Calculated properties

With DFT (r2SCAN), we obtain for tetragonal LaPtGa5 (P4/mmm, #123) a bulk modulus K of 85 GPa.

Calculations on rhombohedral ordered Mg0.75Zn0.25S0.5Se0.5 (R3m, #160) with DFT (r2SCAN) yield a lowest zone-center optical phonon frequency (negative if imaginary) of 43.17 1/cm, a direction-averaged optical dielectric constant of 4.422, an isotropically averaged refractive index n(λ → ∞) of 2.103 and an optical birefringence (extraordinary minus ordinary) of -0.025.

With r2SCAN+rVV10, we obtain for orthorhombic Hg3Nb2(SO4)F10 (Fdd2, #43) a computed E_g (direct) of 2.74 eV and a computed SOC-corrected band gap of 2.74 eV.

Calculations on holes in monoclinic bismuth disulfide (BiS2) (C2/m, #12) with HSE06+SOC yield a peak relaxation-time-normalized power factor at 300 K of 21 ×10¹⁰ W/(m K² s), a peak relaxation-time-normalized power factor at 600 K of 47 ×10¹⁰ W/(m K² s) and a peak relaxation-time-normalized power factor at 900 K of 64 ×10¹⁰ W/(m K² s).